{"formula": "AgO2Sb", "sg": "C2/c, no. 15", "xc": "vdW-DF2", "remark": "doubtful", "m_h* (harmonic average over directions) [m₀]": 1.363}
{"formula": "BaMoO6Se", "sg": "P21/c, no. 14", "case": "at 300 K", "xc": "r²SCAN", "phonon thermal conductivity along the a axis [W/m-K]": 0.78, "κ_L,b [W/m-K]": 1.3, "lattice thermal conductivity along the c axis [W/m-K]": 1.1}